First-principles data

With DFT (PBEsol), we obtain for La2Cu2GeSi [P4mm] (on the lattice of La2Ru2GeSi) a product of resistivity and electron mean free path along the c direction of 73.53 10⁻¹⁶ Ω m². With r2SCAN meta-GGA, we obtain for NaV$_{2}$SbO$_{8}$ [C2/m, #12] an electron effective mass m* of 2.60 m_0. Calculations on Ge$_{2}$Se$_{5}$ [C222$_{1}$, #20] with r2SCAN+rVV10 yield a cell volume per atom of 27.6 Å³ per atom. With r2SCAN with hybrid band edges, we obtain for an amorphous AlO$_{1.29}$N$_{0.14}$/GaN gate stack (remark: a learned potential made the glass; this method failed a lab check: barrier for electrons) a conduction band offset (barrier for electrons) of 2.30 eV. With r2SCAN meta-GGA, we obtain for barite-type EuSO$_{4}$ (remark: has imaginary modes) a most imaginary phonon frequency of -18 1/cm, a phonon cutoff frequency of 1251 1/cm and a maximum ω$_{LO}$(Γ) of 1251 1/cm. Calculations on A-site-ordered perovskite TmCu₃Fe₄O₁₂ [Im3̄] with r2SCAN+U yield a conduction-band density-of-states effective mass of 28 m_0, an effective conduction band density of states (300 K) of 3.7e+21 cm^-3, a gap to the next-higher conduction band in the same spin channel of 0.00 eV, a hole eff. mass of 2.3 m_0, a density of states effective mass of holes of 4.3 m_0 and an effective DOS N$_{v}$ (T = 300 K) of 2.2e+20 cm^-3. With r2SCAN meta-GGA, we obtain for Sr2Sn3O8 [C2/m] (at 600 K) a κ$_{L}$ along a in a single 100 nm grain of 2.5 W/(m K), a single-grain lattice thermal conductivity κ$_{l}$ (b axis, 100 nm grain) of 3.5 W/(m K) and a c-axis κ$_{ph}$ within one 100 nm crystallite of 3.8 W/(m K). Calculations on Mg3(BO3)2 [Pnnm] (at 600 K) with r2SCAN meta-GGA yield a lattice heat conductivity of 5.9 W/(m K), a lattice thermal conductivity κ$_{l}$ in the absence of isotopic disorder of 6.1 W/(m K), a polycrystalline lattice thermal conductivity (100 nm grain size) of 5.1 W/(m K), a phonon thermal diffusivity D$_{ph}$ of 1.6 mm²/s, a volumetric heat capacity at constant volume of 3.80 MJ/(m³ K) and a heat-capacity-weighted anharmonic phonon linewidth as a percentage of frequency of 2.8. Calculations on Ti$_{3}$Ni$_{12}$Sb [P4/mmm, #123] with r2SCAN meta-GGA yield a DOS(E$_{F}$) of 0.40 per eV per atom. Calculations on V$_{5}$RhIr$_{4}$ [P4/mmm, #123] with r2SCAN meta-GGA yield an imaginary part of the dielectric constant due to interband transitions at 3 eV of 28 and an imaginary part of the dielectric constant due to interband transitions at 5 eV of 11. With r2SCAN meta-GGA, we obtain for AgIr$_{2}$S$_{4}$ [Fd$\bar{3}$m, #227] an Ag 4d partial density of states at the Fermi level per eV per Ag atom of 0.43, an Ir 5d partial density of states at the Fermi level per eV per Ir atom of 0.97 and a S 3p partial density of states at the Fermi level per eV per S atom of 0.67. Calculations on the CaF2-type FeSi$_{2}$(110) surface (film 5.7 angstroms in thickness) with PBEsol+DMFT yield a highest long-lived on-site d-electron moment in the paramagnetic (PM) phase of 0.255 μ_B, a largest instantaneous d-shell magnetic moment of 1.683 μ_B and a m*/m$_{band}$ of 1.302. Calculations on ZrVMo [Imma, #74] with r2SCAN meta-GGA yield an incompressibility of 166 GPa. Calculations on Sc$_{2}$OCl$_{3}$ [C2/m, #12] with r2SCAN+rVV10 yield a density of states effective mass of holes of 16 m_0 and an effective DOS N$_{v}$ (T = 300 K) of 1.7e+21 cm^-3. Calculations on Sr$_{2}$NiGe [R3m, #160] with r2SCAN+rVV10 yield a NN Ni–Ge separation of 2.42 Å, a NN Sr–Ge separation of 3.17 Å and a NN Sr–Ni separation of 3.17 Å. Calculations on Ti$_{5}$Si$_{3}$(10$\bar{1}$1)/Si(001) junction with Y replacing Ti at the interface (2D concentration of 0.56×10¹⁴ atoms per cm²) with r2SCAN meta-GGA (remark: an idealized interface; this method failed its lab check) yield a Schottky barrier height change for electrons relative to the clean interface of -0.01 eV. Calculations on holes in the valence band of Ba$_{2}$Te$_{3}$ [P$\bar{1}$, #2] with HSE06 + spin-orbit coupling yield a Seebeck coefficient α for a doping density of 1e+18/cm³ at 900 K of 738 μV/K, a Seebeck coefficient α for a doping density of 1e+19/cm³ at 900 K of 546 μV/K, a Seebeck coefficient α for a doping density of 1e+20/cm³ at 900 K of 350 μV/K and a Seebeck coefficient α for a doping density of 1e+21/cm³ at 900 K of 167 μV/K. Calculations on CaZrO$_{3}$ [R$\bar{3}$c, #167] with DD-r2SCANH yield a calculated direct band gap of 6.395 eV. With r2SCAN+rVV10, we obtain for CrSe3 [P21/c] a cell volume per atom of 22.2 Å³ per atom. With r2SCAN meta-GGA, we obtain for Ba2RhPt3In4 [P-4m2] a magnitude of the Rh spin magnetic moment with spin-orbit coupling of 0.22 μ_B and a net spin magnetic moment including spin–orbit interaction of 0.29 μB per formula unit. With r2SCAN + spin-orbit coupling, we obtain for Sr$_{2}$TiO$_{3}$F$_{2}$ [P4/nmm, #129] a magnitude of the valence-band spin splitting of 0.00 meV, a valence-band linear Rashba/Dresselhaus spin-splitting coefficient of 0.00 eV Å, a conduction-band spin splitting of 0.00 meV and a conduction-band spin-splitting coefficient α of 0.00 eV Å. Calculations on Te(10$\bar{1}$0) (P3$_{1}$21) on a MgCl$_{2}$(0001) (P$\bar{3}$m1) substrate with r2SCAN+rVV10 yield a work of separation (WoS) of 0.16 J m-2, a minimum distance across the interface d$_{min}$ of 3.54 Å and an interface dipole potential of 0.10 eV. Calculations on Mg3Pt7 [C2/m] with r2SCAN meta-GGA yield a reflectance (λ = 450 nm) of 58 %, a reflectance (λ = 550 nm) of 59 %, a reflectance (λ = 633 nm) of 61 % and a reflectance (λ = 650 nm) of 62 %. Calculations on Cs$_{2}$NaInBr$_{4}$ [P2/m, #10] with TASK yield a calculated electronic band gap of 4.48 eV. Calculations on MnFeF$_{4}$ [P2$_{1}$/c, #14] with r2SCAN+U shifted to the HSE06 gap yield a long-wavelength limit of the optical refractive index n$_{∞}$ of 1.53, a clamped-ion dielectric permittivity ε(∞) of 2.34, a real refractive index (589 nm) of 1.54, an optical birefringence (λ → ∞) of 0.011, a Δn(589 nm) of 0.011 and an Abbe number of 57. Calculations on TiNbMnRu [P4mm, #99] with r2SCAN meta-GGA yield a bare plasma frequency ω$_{pl}$ of 3.95 eV, a r.m.s. Fermi speed of 5.53 ×10⁵ m/s, an electrical resistivity times electron MFP of 19.3 ×10⁻¹⁶ Ω m², an ω$_{p}$,min of 3.53 eV, a largest principal value of ω$_{p}$ of 4.15 eV and a ρ × λ (best axis) of 17.9 ×10⁻¹⁶ Ω m². With r2SCAN with HSE06 band edges, we obtain for fluorine substituting for oxygen in Ba$_{3}$ZnON$_{2}$ [P4/mmm, #123] (remark: further charges may be stable) a (+1/0) CTL above the VBM of 1.29 eV and a (+1/0) CTL below the CBM of 0.00 eV. With r2SCAN with HSE06 band edges, we obtain for interstitial H in RhF3 [R-3c] (in the growth that favours it most) a formation energy with the Fermi level at midgap of 1.22 eV. With r2SCAN+rVV10, we obtain for germanium-arsenic-tellurium-selenium glass (17 at.% Ge, 31 at.% As, 23 at.% Te and 29 at.% Se) (remark: a learned potential made the glass) a mass density ρ$_{m}$ of 4.76 g/cm^3. Calculations on titanium substituting for chromium in Cr$_{2}$B [I4/mcm, #140] (site fraction 1/16) with MS-B86bl (remark: doubtful: it includes the strain energy of another functional's geometry) yield an energy of substitution of -0.19 eV. Calculations on Ca$_{2}$Bi$_{2}$Se$_{5}$ [P$\bar{3}$m1, #164] with r2SCAN+rVV10 yield an unsigned quadrupole coupling constant (QCC) of Bi of 29.8 MHz and a frequency of the uppermost Bi NQR line of 4.96 MHz. Calculations on the silicon-strontium pair ($\mathrm{Si_{Zr}}$–$\mathrm{Sr_{Zr}}$) in m-ZrO$_{2}$ with HSE06 hybrid DFT (remark: the host may rearrange around Si_Zr–Sr_Zr(0); a level of Si_Zr–Sr_Zr may be missing; shallow levels aren't counted) yield a max. stable charge state of 0 e.